Computed values

r²SCANh predicts that Rb2PbO3 (Cmc21) has a computed least direct gap of 2.69 eV, a computed band gap with spin-orbit coupling of 2.67 eV, a density of 5.83 g/cm³ and an energy above competing phases of -43 meV/atom. Experiment gives Rb2PbO3 (Pnma) a density of 5.69 g/cm³ (directly measured, not X-ray density).
hybrid DFT (HSE06) gives Na₃PaO₄ (I4/mmm, no. 139) a computed least direct gap of 5.39 eV, a density of 5.53 g/cm³ and an energy above competing phases of -39 meV/atom.